Q: What does r2SCAN+rVV10 give for nickel manganese selenide (Ni₂MnSe₃) (space group Pmmn)?
A: The formation enthalpy is -0.42 eV/atom.